hexagonal Mn3Ge (space group P63/mmc) by DFT (PBE) -> volume of the unit cell (8 atoms) 97.12 Å³
TiP2Se6 (space group Fdd2) by r2SCANh -> unit cell volume 2143 Å³, number of formula units Z 8, volume per atom 29.76 Å³
InHfSe (space group P4/nmm) by vdW-DF3-opt2 -> conventional cell volume 126.7 Å³, number of formula units Z 2
ordered Mg0.375Zn0.625O (space group C2) by MACE-MPA-0 (machine-learned potential) -> unit cell volume 411.9 Å³, number of atoms in the cell 32
NbTi2SiC4 (space group Pm) by DFT (PBEsol) (remark: doubtful: a reported test of magnetic order or of stability may not show what is said of it) -> unit cell volume (16 atoms) 182.0 Å³
Ti3Nb2WN6 (space group Cmmm) by PET-OMat-S (machine-learned potential) -> cell volume (24 atoms) 246.6 Å³, volume per atom 10.27 Å³
ferroelectric TaLiO3 (space group R3c) by PET-OMat-S+D3(BJ) (machine-learned potential) -> cell volume V (hexagonal axes, 30 atoms) 316.4 Å³
MgHgMo2N4 (space group P-3m1) by DFT (r2SCAN) -> conventional cell volume (8 atoms) 93.99 Å³
zinc-blende GaAs by optPBE-vdW -> unit cell volume 192.5 Å³, number of atoms in the cell 8, volume per atom 24.06 Å³
Al4NAs3 (space group Amm2) by DFT (r2SCAN) -> unit-cell volume 306.5 Å³, number of atoms in the cell 16, volume per atom 19.16 Å³
Bi4Li3La3 (space group I-43d) by DFT (PBEsol) -> unit cell volume (Z = 4) 1026 Å³
HgNO3I (space group Pnma) by r2SCAN+D3(BJ) -> cell volume (24 atoms) 487.6 Å³